First-principles data

## A15 V3Pt in Pm-3n
PBE results
E<sub>form</sub>: -0.43 eV atom⁻¹

## Ca<sub>5</sub>Lu<sub>4</sub>O<sub>11</sub> in No. 12
r2SCAN results
E<sub>form</sub>: -3.50 eV atom⁻¹

## KBa<sub>2</sub>NPo in No. 63
r2SCAN+rVV10 results
E<sub>form</sub>: -1.04 eV atom⁻¹

## BaPtP in No. 194
r2SCAN results
E<sub>form</sub>: -1.18 eV atom⁻¹

## CuSe<sub>3</sub> in No. 123
PBE+D3(BJ) results
E<sub>form</sub>: 0.13 eV atom⁻¹

## Li<sub>2</sub>CdI<sub>4</sub> in No. 121
HSEsol results
E<sub>form</sub>: -1.07 eV atom⁻¹

## SrB2C2 in P4/mbm
r2SCAN+rVV10 results
E<sub>form</sub>: -0.38 eV atom⁻¹

## Mn<sub>3</sub>CrS<sub>3</sub>Cl<sub>3</sub> in No. 12
PBE results
E<sub>form</sub>: -0.82 eV atom⁻¹

## RbAu<sub>3</sub>S<sub>2</sub> in No. 63
r2SCAN+rVV10 results
E<sub>form</sub>: -0.43 eV atom⁻¹

## SrSiH6 in C2/c
PBE results
E<sub>form</sub>: -0.20 eV atom⁻¹

## CdS in No. 194
LDA results
remark: doubtful: it includes the strain energy of another functional's geometry
E<sub>form</sub>: -0.57 eV atom⁻¹
measured: CdS (wurtzite, P63mc): formation enthalpy -144.3 kJ/mol (298 K)

## rock salt KF
PBE+D3(BJ) results
E<sub>form</sub>: -2.82 eV atom⁻¹
measured: formation enthalpy -134.46 kcal/mol (rock-salt)